DFT results

Within DFT-HSE06, the (110) facet of Cs₃CdCl₅ [#140] (terminated by CsCl₂ over Cs₂Cd₂Cl₄, from the bulk band edges) is found to have a surface ionization potential of 6.65 eV. Within DFT-HSE06, the (110) facet of ErPtSb [#216] (terminated by ErPtSb over ErPtSb, from the bulk band edges) (remark: 4f levels left out) is found to have a surface ionization potential of 3.81 eV. Within DFT-HSE06, the (100) facet of Mg₂SnSiP₄ [#82] (14.5 Å thick film) is found to have a surface ionization potential of 5.31 eV. Within r2SCAN+rVV10, the (001) facet of MgHg₂CdS₄ [#121] (terminated by half a plane of Hg over 2 S, from the bulk band edges) is found to have a surface ionization potential of 6.04 eV. The (130) surface of Mg2SiO4 [Cmc21] was studied in DFT-r2SCAN, where its surface ionization potential equals 5.56 eV. Within DFT-r2SCAN, the (11-3) facet of CdZnS₂ [#8] (terminated by CdZnS₂ over CdZnS₂, from the bulk band edges) is found to have a surface ionization potential of 6.32 eV. The (100) surface of Tb3InS6 [Pnnm] (ending in S over half a plane of Tb, TbS and 2 S, from the bulk band edges) was studied in DFT-HSE06 (remark: 4f levels left out), where its surface ionization potential equals 6.17 eV. The (100) facet of RbLiCl₂ [#129] (4.7 Å thick film) was studied in DFT-PBEsol, where its surface ionization potential equals 6.62 eV.